DFT results

| crystal | symmetry | functional | result |
|---|---|---|---|
| Pt₃Bi₄Te₂ | P31m, trigonal | r2SCAN+rVV10 | mean Pt Bader volume 23.2 Å^3; mean Bi Bader volume 27.3 Å^3; mean Te Bader volume 28.8 Å^3 |
| HgCr₂Se₄ | Fd3̄m, cubic | DFT-r2SCAN | mean Hg Bader volume 26.3 Å^3; mean Cr Bader volume 11.0 Å^3; mean Se Bader volume 27.6 Å^3 |
| BaCa₃Ni | Pm3̄m, cubic | DFT-r2SCAN | mean Ba Bader volume 44.4 Å^3; mean Ca Bader volume 23.1 Å^3; mean Ni Bader volume 73.5 Å^3 |
| CaV₂O₄ | C222₁, orthorhombic | r2SCAN+U | mean Ca Bader volume 10.6 Å^3; mean V Bader volume 8.0 Å^3; mean O Bader volume 11.9 Å^3 |